DFT results

Within HISS, MgSc2Rh (space group P4mm) (at 6 GPa) (remark: without LO-TO splitting) is found to have a top zone-centre optical mode of 334 cm⁻¹.

LiLuRuH6 (space group F-43m) was studied in r2SCAN (remark: without LO-TO splitting), where its top zone-centre optical mode equals 1957 cm⁻¹.

CsAlSe3 (space group Cc) (+1.6% biaxial strain in the (001) plane, other dimensions held) was studied in B3LYP (remark: without LO-TO splitting), where its top zone-centre optical mode equals 390 cm⁻¹.

ScIr3Si7 (space group R-3c) was studied in r2SCAN (remark: without LO-TO splitting), where its top zone-centre optical mode equals 454 cm⁻¹.

Within r2SCAN, Y2ZrN3 (space group I4/mmm) (remark: without LO-TO splitting) is found to have a top zone-centre optical mode of 553 cm⁻¹.

Na3AuO2 (space group P4_2/mnm) was studied in r2SCAN (remark: without LO-TO splitting), where its top zone-centre optical mode equals 609 cm⁻¹.

Within PET-OMAD-S (machine-learned potential), Cs2K2Mg4SbAs3 (space group I4mm) (+1.5% biaxial strain in the (001) plane) (remark: without LO-TO splitting) is found to have a top zone-centre optical mode of 295 cm⁻¹.

Pd2AgSn2 (space group P-3m1) was studied in PBEsol (remark: without LO-TO splitting), where its top zone-centre optical mode equals 185 cm⁻¹.

MgAl2TiO6 (space group R-3) was studied in PET-OMat-S (machine-learned potential) (remark: without LO-TO splitting), where its top zone-centre optical mode equals 663 cm⁻¹.

Within r²SCAN+rVV10, wurtzite cadmium selenide (remark: without LO-TO splitting) is found to have a top zone-centre optical mode of 188 cm⁻¹.

SrLi4Ge3 (space group P4/mmm) was studied in PBEsol (remark: without LO-TO splitting), where its top zone-centre optical mode equals 370 cm⁻¹.

Sr3Al2Sn4 (space group C2/m) was studied in PET-OMat-S (machine-learned potential) (remark: without LO-TO splitting), where its top zone-centre optical mode equals 231 cm⁻¹.

Hf3IrAu2Al3 (space group P-62m) was studied in PBEsol (remark: without LO-TO splitting), where its top zone-centre optical mode equals 372 cm⁻¹.

Within r²SCAN+rVV10, litharge (lead(II) oxide) (-1.5% biaxial strain in the (110) plane) (remark: without LO-TO splitting) is found to have a top zone-centre optical mode of 444 cm⁻¹.

NiCu2In4 (space group R-3m) (+1% biaxial strain in the (0001) plane) was studied in r2SCAN (remark: without LO-TO splitting), where its top zone-centre optical mode equals 242 cm⁻¹.

FeP3O11 (space group C2/c) was studied in r²SCAN+U (remark: without LO-TO splitting), where its top zone-centre optical mode equals 1355 cm⁻¹.

SnGe8Pb3 (space group Pmm2) (at 1.5 GPa) was studied in PBEsol (remark: without LO-TO splitting), where its top zone-centre optical mode equals 256 cm⁻¹.

ordered AlAs0.25Sb0.75 (space group Pmm2) was studied in PBEsol (remark: without LO-TO splitting), where its top zone-centre optical mode equals 347 cm⁻¹.

Within HSE06, yttrium phosphide (YP) (space group Fm-3m) (remark: without LO-TO splitting) is found to have a top zone-centre optical mode of 238 cm⁻¹.

Within r2SCAN, MnCoRhGa (space group F-43m) (remark: without LO-TO splitting) is found to have a top zone-centre optical mode of 258 cm⁻¹.

ScIn2AlN4 (space group Cmmm) was studied in r2SCAN (remark: without LO-TO splitting), where its top zone-centre optical mode equals 668 cm⁻¹.

BaMgS2O8 (space group R-3) was studied in r²SCAN+D4 (remark: without LO-TO splitting), where its top zone-centre optical mode equals 1171 cm⁻¹.

1T-vanadium ditelluride (space group P-3m1) (+4.5% shear strain between [1-100] and [11-20]) was studied in r²SCAN+D3(BJ) (remark: without LO-TO splitting), where its top zone-centre optical mode equals 267 cm⁻¹.

Within r2SCAN, TiMoN (space group P4/nmm) (remark: without LO-TO splitting) is found to have a top zone-centre optical mode of 619 cm⁻¹.